Calculated properties

1. Sn$_{4}$S$_{4}$Se$_{3}$Te (space group P3m1): r²SCAN+D3(BJ) unit-cell volume 303.9 Å³, number of formula units Z 1